First-principles data

crystal & space group & functional & energy of formation [eV per atom] \\
\hline
Heusler Pd2TiSn & Fm-3m & r²SCAN & -0.61 \\
lutetium cadmium telluride (Lu$_{2}$CdTe$_{4}$) & Fd$\bar{3}$m, No. 227 & r2SCAN+rVV10 & -1.25 \\